Within r2SCAN+rVV10 with HSE06 band edges, Fd-3m LuIr2(111) on Pnnm InS(010) (remark: this method failed a lab check: a barrier's change between two metals on one substrate) is found to have an electron barrier of 0.81 eV and a hole barrier of 1.07 eV.